Calculated properties

crystal  symmetry  case  method  relative permittivity ε_r (static, AMSET input)  effective energy of the polar optical phonons [meV]
sulvanite-type Cu3VTe4  P-43m  temperature: 900, carriers: electrons, doping: 19  phonons at Γ and the response to a field (r2SCAN+rVV10)  11.4  13
Sn4TeSe3  #6  temperature: 900, bands: hse06, carriers: electrons, doping: 19  phonons at Γ and the response to a field (r2SCAN+rVV10)  33.3  19
Cu2Ga2Te3Se  #5  -  phonons at Γ and the response to a field (r2SCAN)  13.4  26